Simulation summary

We ran r²SCAN with HSE06 band edges on the largely disordered TlZn–ZrO2 interface, with 2 interfacial O atoms per nm² (remark: a learned potential made the glass; doubtful) and found that its p-type SBH is 3.441 eV.